Calculated properties

cubic perovskite BaNbO3 [Pm-3m], at 2 GPa by DFT-LDA → density of states within about 0.2 eV of the Fermi level 0.231 states/eV per atom, shear modulus (Hill average) 113.5 GPa, Young's modulus (Hill average) 289.2 GPa, elastic constant C11 417.8 GPa, elastic constant C12 110.4 GPa, elastic constant C44 92.56 GPa